HgBr2 (space group I-42d, tetragonal) by the Wannier-Mott model (on r2SCAN's masses and permittivity) => radius of the exciton by the Wannier-Mott model 10.7 Å, binding energy of the exciton by the Wannier-Mott model 0.154 eV
CsPb2Br5 (space group Cmmm) by the Wannier-Mott model (on r2SCAN's masses and permittivity) => radius of the exciton by the Wannier-Mott model 13.9 Å, binding energy of the exciton by the Wannier-Mott model 0.113 eV
Zn2In2N3F (space group Pmc2_1, orthorhombic) by the Wannier-Mott model (on r2SCAN's masses and permittivity) => radius of the exciton by the Wannier-Mott model 51.5 Å, binding energy of the exciton by the Wannier-Mott model 0.021 eV
CdIn2S4 (space group Fd-3m, cubic) by the Wannier-Mott model (on r2SCAN's masses and permittivity) => radius of the exciton by the Wannier-Mott model 26.7 Å, binding energy of the exciton by the Wannier-Mott model 0.043 eV
BaCd3O4 (space group I-42m, tetragonal) by the Wannier-Mott model (on r2SCAN's masses and permittivity) => radius of the exciton by the Wannier-Mott model 18.6 Å, binding energy of the exciton by the Wannier-Mott model 0.073 eV
Na2ZnGeO4 (space group Pc, monoclinic) by the Wannier-Mott model (on r2SCAN's masses and permittivity) => radius of the exciton by the Wannier-Mott model 4.6 Å, binding energy of the exciton by the Wannier-Mott model 0.540 eV
Zn2NF (space group P4_12_12, tetragonal) by the Wannier-Mott model (on r2SCAN's masses and permittivity) => radius of the exciton by the Wannier-Mott model 10.5 Å, binding energy of the exciton by the Wannier-Mott model 0.168 eV
Sn2SeCl2 (space group P-3m1, trigonal) by the Wannier-Mott model (on r2SCAN's masses and permittivity) => radius of the exciton by the Wannier-Mott model 16.4 Å, binding energy of the exciton by the Wannier-Mott model 0.058 eV
TlH3S2 (space group Pmma, orthorhombic) by the Wannier-Mott model (on r2SCAN's masses and permittivity) => radius of the exciton by the Wannier-Mott model 12.1 Å, binding energy of the exciton by the Wannier-Mott model 0.143 eV
KBaInAs2 (space group Ima2, orthorhombic) by the Wannier-Mott model (on r2SCAN's masses and permittivity) => radius of the exciton by the Wannier-Mott model 8.3 Å, binding energy of the exciton by the Wannier-Mott model 0.118 eV
K2ZnSiSe4 (space group I-4, tetragonal) by the Wannier-Mott model (on r2SCAN's masses and permittivity) => radius of the exciton by the Wannier-Mott model 12.1 Å, binding energy of the exciton by the Wannier-Mott model 0.125 eV
KGe2H (space group P3m1, trigonal) by the Wannier-Mott model (on r2SCAN's masses and permittivity) => radius of the exciton by the Wannier-Mott model 83.4 Å, binding energy of the exciton by the Wannier-Mott model 0.010 eV